compound	symmetry	system	functional	remark	result	measured
hexagonal C1 Pt1 V2	P63/mmc	-	r²SCAN	-	optical absorption per unit volume of a small spherical particle in water between 400 and 700 nm 12 μm²/μm³; optical absorption per unit volume of a small spherical particle in water between 700 and 1350 nm 3.8 μm²/μm³	-
orthorhombic B4 P3 Sb1	Amm2	+0.75% [001] uniaxial strain	r²SCAN	-	softest optical mode frequency at q = 0 (negative if unstable) 138.9 cm⁻¹; κ_l,avg (300 K) 153.4 W m-1 K-1; average lattice thermal conductivity of the isotopically pure crystal at 300 K 173.5 W m-1 K-1	-
AsS	C2/m	-	r²SCAN+rVV10	-	formation energy relative to the convex hull 65 meV/atom; cohesive energy of the solid 3.17 eV atom⁻¹; mass density 3.65 g/cm³	AsS (realgar, P21/c): density = 3.56 g/cm³ (specific gravity)
tetragonal La2 Mn2 O3 Te2	I4/mmm	-	HSE06	-	softest optical mode frequency at q = 0 (negative if unstable) 61.39 cm⁻¹	-
trigonal As4 Cu2 Mg2 Sr3	P-3m1	-	PBEsol	without LO-TO splitting	highest phonon wavenumber at q = 0 (without LO–TO splitting) 289 cm⁻¹	-
tetragonal C2 Ca1 Co1 Ru1	I-4m2	-	r²SCAN	metallic, and in good metals electrons carry most of the heat	Pugh's ductility index (B/G) 2.67; longitudinal elastic wave velocity (v_l) 5.84 km/s; transverse sound velocity 2.92 km/s; average sound velocity 3.27 km/s; T_D 416 K; minimum lattice thermal conductivity 1.2 W m-1 K-1	-
monoclinic As1 In1 Li4 O6	C2	In_Li center, Wyckoff site 2a, x = 0, y = 0.67, z = 0	r²SCAN with HSE06 band edges	further charges may be stable	unpaired-spin count for q = +2 0.00; unpaired-spin count for q = +1 1	-
monoclinic Ga7 N8 Sc1	Cm	V_Ga center, crystallographic site 4b, atomic coordinates (0.34, 0.25, 0.17)	r²SCAN with HSE06 band edges	further charges may be stable	zero-phonon line for electron capture in charge state 0 1.77 eV; structural relaxation energy after a defect of charge 0 captures an electron 0.42 eV; ⟨ħω⟩ (e⁻ capture, initial q = 0) 54 meV; lower bound on the Huang–Rhys factor S for electron capture in charge state 0 7.8; classical NMP barrier (e⁻ capture, initial charge state 0) 1.07 eV; PL band maximum ħω_max for radiative capture of a CBM electron in charge state 0 1.35 eV	-
cubic manganese gallate (MnGa2O4)	Fd-3m	-	r²SCAN+U	-	∂E_g/∂p 18.9 meV/GPa; calculated V(dE_g/dV) -3.50 eV; calculated change in the smallest direct energy gap per unit volumetric strain -3.58 eV; d ln μ/d ln V of the magnetic moment μ 0.04; bulk modulus −V(∂P/∂V) 186 GPa	-
orthorhombic Ba2 Cd1 S3	Pnma	-	r²SCAN+rVV10 shifted to the HSE06 gap	-	RI (long-wavelength limit) 2.24; ε_inf 5.03; refractive index n (λ = 589 nm) 2.35; long-wavelength refractive-index anisotropy 0.031; birefringence at a wavelength of 589 nm 0.038; Abbe number (ν_d) 16	-
tetragonal As2 Fe1 Hf2 Ni1	I-42d	-	r²SCAN	-	mass density 10.67 g/cm³; energy above the lowest-energy combination of other phases 102 meV/atom; cohesive energy of the solid 5.37 eV atom⁻¹	-
orthorhombic S1 Te4 Zn5	Imm2	-	HSE06 with spin–orbit coupling	-	900 K conductivity-to-relaxation-time ratio (undoped) 4.4e-05 ×10¹⁸ per Ω m s	-
hexagonal Ca2 I1 N1	P63/mmc	-	r²SCAN	-	vib. free energy (50 K) 37 meV/atom; vib. free energy (100 K) 34 meV/atom; vib. free energy (200 K) 17 meV/atom; vib. free energy (298 K) -10 meV/atom; vib. free energy (600 K) -135 meV/atom; vib. free energy (1000 K) -359 meV/atom	-
cubic Pd2 Pt1 Sn1	F-43m	Mössbauer signal from 119Sn nuclei	r²SCAN	-	δ_IS (Sn, rel. to CaSnO3 or SnO2) 1.35 mm/s; ΔE_Q(Sn) 0.00 mm/s	-
tetragonal Cu2 Rb1 Se1 Te1	I4mm	-	r²SCAN	-	calculated energy gap 0.00 eV	-
monoclinic IGZO (InGaZnO4)	P2/m	(Sn_Ga–N_O) defect complex, ordered alloy structure	HSE06	the host may rearrange around N_O–Sn_Ga(+3); shallow levels aren't counted	upper limit of the stable charge-state range 3 e	-